First-principles data

| Crystal | Symmetry | Functional | Remark | Result |
|---|---|---|---|---|
| PuNi5 | P6/mmm | r2SCAN | - | largest atomic moment 4.63 μB; magnetisation 0.43 T; size of the spin polarisation at Fermi level 65 %; lead of parallel spins over the best other order 18 meV per magnetic atom |
| LiCrMoCl7 | C2 | r2SCAN | the magnetic order is undecided | largest atomic moment 2.73 μB; magnetisation 0.00 T; lead of parallel spins over the best other order -26 meV per magnetic atom |
| CaCo2Sb2 | P4/nmm | PBE | - | largest atomic moment 0.76 μB; magnetisation 0.00 T; size of the spin polarisation at Fermi level 0.0 %; lead of parallel spins over the best other order -1 meV per magnetic atom |
| MnPdBi | F-43m | r²SCAN+rVV10 | - | largest atomic moment 4.26 μB; magnetisation 0.79 T; size of the spin polarisation at Fermi level 20 %; lead of parallel spins over the best other order 103 meV per magnetic atom |
| Mg3Ru | Pm-3m | r2SCAN | - | largest atomic moment 1.35 μB; magnetisation 0.23 T; size of the spin polarisation at Fermi level 38 %; lead of parallel spins over the best other order 49.7 meV per magnetic atom |
| Rh2ZrIn | Fm-3m | r2SCAN | - | largest atomic moment 0.20 μB; magnetisation 0.07 T; size of the spin polarisation at Fermi level 13 %; lead of parallel spins over the best other order 3 meV per magnetic atom |
| Gd5Bi3 | P63/mcm | r²SCAN+rVV10 | - | largest atomic moment 7.60 μB; size of the spin polarisation at Fermi level 21 % |
| La9Ni2Sb8 | P31m | r2SCAN | - | largest atomic moment 0.14 μB; magnetisation 0.01 T; size of the spin polarisation at Fermi level 8 %; lead of parallel spins over the best other order 21 meV per magnetic atom |